First-principles data

With r²SCAN+rVV10, we obtain for TlInP2 in P-42_1m a density of 5.97 g/cm^3 and a cohesive energy (E_coh) of 3.13 eV atom⁻¹. With r²SCAN+rVV10, we obtain for CuTeCl in C2 a density of 4.63 g/cm^3, a formation energy with respect to competing phases of 51 meV/atom and a cohesive energy (E_coh) of 3.06 eV atom⁻¹. With r²SCAN+rVV10, we obtain for BaLa2Mo2O3N4 in I4/mmm a density of 7.17 g/cm^3, a cohesive energy (E_coh) of 6.19 eV atom⁻¹ and a total density of states (TDOS) at EF of 0.14 per eV per atom. Calculations on P4Se2S2 in Cmc2_1 with r²SCAN+rVV10 yield a density of 2.65 g/cm^3, a formation energy with respect to competing phases of 63 meV/atom and a cohesive energy (E_coh) of 3.29 eV atom⁻¹. Calculations on Ba2NiUO6 in Fm-3m with r²SCAN+U yield a density of 7.61 g/cm^3 and a formation energy with respect to competing phases of -7 meV/atom. With r²SCAN+rVV10, we obtain for Rb2PtS5 in P2_1/m a density of 4.43 g/cm^3 and a cohesive energy (E_coh) of 3.66 eV atom⁻¹. Calculations on V3O5F in Pmn2_1 with r²SCAN+U+rVV10 yield a density of 4.60 g/cm^3 and a total density of states (TDOS) at EF of 0.174 per eV per atom. With DFT-r2SCAN, we obtain for Ni3AuAs2Se2 in P-3m1 a density of 8.76 g/cm^3, a formation energy with respect to competing phases of 134 meV/atom, a cohesive energy (E_coh) of 3.67 eV atom⁻¹ and a total density of states (TDOS) at EF of 0.47 per eV per atom. Calculations on Pd2ZrTl in Fm-3m with DFT-r2SCAN yield a density of 11.62 g/cm^3, a formation energy with respect to competing phases of 86 meV/atom, a cohesive energy (E_coh) of 4.52 eV atom⁻¹ and a total density of states (TDOS) at EF of 0.65 per eV per atom. With r²SCAN+U, we obtain for Mn5Fe2O8 in I-4m2 a density of 4.24 g/cm^3. With DFT-r2SCAN, we obtain for PaNiTl in F-43m a density of 12.43 g/cm^3, a formation energy with respect to competing phases of 67 meV/atom and a cohesive energy (E_coh) of 4.52 eV atom⁻¹. With DFT-r2SCAN, we obtain for Ir3Pt2Be3 in P4/mmm a density of 17.35 g/cm^3, a formation energy with respect to competing phases of 62 meV/atom, a cohesive energy (E_coh) of 6.03 eV atom⁻¹ and a total density of states (TDOS) at EF of 0.52 per eV per atom. Calculations on Na2NiTiO4 in P2/m with DFT-r2SCAN yield a density of 4.33 g/cm^3, a formation energy with respect to competing phases of 10 meV/atom and a cohesive energy (E_coh) of 5.13 eV atom⁻¹. Experimentally, Na2NiTiO4 (NaFeO2 type, R-3m) has a density of 4.29 g/cm³ (X-ray density). Calculations on KIO3 in Cm with DFT-r2SCAN yield a density of 4.01 g/cm^3, a formation energy with respect to competing phases of -95 meV/atom and a cohesive energy (E_coh) of 3.12 eV atom⁻¹. When KIO3 (P1) is measured, the density is 3.9 g/cm³ (293 to 298 K). With DFT-PBE, we obtain for ilmenite CdTiO3 in R-3 a density of 5.68 g/cm^3, a formation energy with respect to competing phases of -32 meV/atom and a cohesive energy (E_coh) of 5.35 eV atom⁻¹. In the lab, CdTiO3 (R-3) shows a density of 5.8 g/cm³ (ilmenite). With PBE+D3(BJ), we obtain for Mo4SeTe7 in Pm a density of 7.916 g/cm^3, a mean nearest-neighbour distance of 2.703 Å, a unit-cell edge length a of 6.262 Å, a lattice constant b of 3.442 Å, a cell length c of 13.20 Å and a conventional unit-cell parameter β of 92.14 degrees. With DFT-PBEsol, we obtain for TiGe in P-3m1 a density of 5.924 g/cm^3, a mean nearest-neighbour distance of 2.747 Å, a unit-cell edge length a of 2.991 Å, a cell length c of 8.719 Å and an average nearest-neighbor distance at the 12-coordinate Ge site of 2.894 Å. Experimentally, TiGe (orthorhombic, Pmm2) has a density of 5.86 g/cm³. Calculations on MgPdBr6 in Pnn2 with r²SCAN+rVV10 yield a density of 4.85 g/cm^3 and a cohesive energy (E_coh) of 2.65 eV atom⁻¹. Calculations on Mg2NiCo2O5 in P-1 with r²SCAN+U yield a density of 5.37 g/cm^3 and a formation energy with respect to competing phases of 9 meV/atom. Calculations on rock-salt SnAs in Fm-3m with DFT-PBE yield a density of 6.58 g/cm^3, a formation energy with respect to competing phases of 10 meV/atom, a cohesive energy (E_coh) of 3.13 eV atom⁻¹ and a total density of states (TDOS) at EF of 0.33 per eV per atom. With r²SCAN+rVV10, we obtain for LiCuTe in P6_3mc a density of 5.92 g/cm^3 and a cohesive energy (E_coh) of 3.34 eV atom⁻¹. Calculations on Yb7Pb3O2 in I4/mmm with DFT-r2SCAN yield a density of 10.61 g/cm^3, a formation energy with respect to competing phases of 0 meV/atom, a cohesive energy (E_coh) of 3.91 eV atom⁻¹ and a total density of states (TDOS) at EF of 2.06 per eV per atom. With r²SCAN+rVV10, we obtain for YRuOsSb in P4/nmm a density of 11.89 g/cm^3, a formation energy with respect to competing phases of 494 meV/atom, a cohesive energy (E_coh) of 5.77 eV atom⁻¹ and a total density of states (TDOS) at EF of 0.02 per eV per atom. With DFT-PBEsol, we obtain for hcp Ca in P6_3/mmc (hcp (A3) input geometry) a density of 1.632 g/cm^3, a mean nearest-neighbour distance of 3.853 Å, a unit-cell edge length a of 3.853 Å, a cell length c of 6.344 Å and a shortest interatomic distance involving Ca of 3.853 Å. Experimentally, Ca (P63/mmc) has a = 3.98, c = 6.52 Å (hcp, above 450 C). Experimentally, Ca (α, Fm-3m) has a density of 1.55 g/cm³ (300 K). With r²SCAN+rVV10, we obtain for zinc-blende MgSe a density of 3.29 g/cm^3 and a cohesive energy (E_coh) of 3.71 eV atom⁻¹. Experiment gives MgSe (cubic) a density of 4.2 g/cm³. Experiment gives MgSe (phase not stated) a cohesive energy of 662 kJ/mol (heats of formation). Calculations on wurtzite-stannite Cu2ZnSiS4 with DFT-r2SCAN yield a density of 4.04 g/cm^3, a formation energy with respect to competing phases of -15 meV/atom and a cohesive energy (E_coh) of 3.90 eV atom⁻¹. As measured, it has a density of 3.97 g/cm³ (orthorhombic wurtz-stannite, calculated from X-ray cell). With DFT-PBEsol, we obtain for CoAs in P63/mmc a density of 8.417 g/cm^3, a mean nearest-neighbour distance of 2.374 Å, a unit-cell edge length a of 3.510 Å, a cell length c of 4.950 Å and an average nearest-neighbor distance at the 8-coordinate Co site of 2.400 Å. When CoAs (modderite, Pnma) is measured, the density is 8.28 g/cm³ (calculated from X-ray cell). Calculations on KNaS in P4/nmm with DFT-r2SCAN yield a density of 2.02 g/cm^3, a formation energy with respect to competing phases of 6 meV/atom and a cohesive energy (E_coh) of 2.92 eV atom⁻¹. With DFT-r2SCAN, we obtain for CaMg2Ag4 in I4/mmm a density of 6.08 g/cm^3, a formation energy with respect to competing phases of 15 meV/atom, a cohesive energy (E_coh) of 2.65 eV atom⁻¹ and a total density of states (TDOS) at EF of 0.37 per eV per atom. Calculations on FeIn2AlO6 in P-6m2 with r²SCAN+U yield a density of 5.98 g/cm^3 and a formation energy with respect to competing phases of 27 meV/atom. Calculations on GdCuAs2 in P2_1/m with DFT-r2SCAN yield a density of 8.05 g/cm^3, a cohesive energy (E_coh) of 4.33 eV atom⁻¹ and a total density of states (TDOS) at EF of 0.17 per eV per atom. With DFT-r2SCAN, we obtain for LaCuS2 in P2_1/c a density of 5.33 g/cm^3 and a cohesive energy (E_coh) of 5.13 eV atom⁻¹. In the lab, it shows a density of 5.29 g/cm³ (monoclinic, single crystal, directly measured density).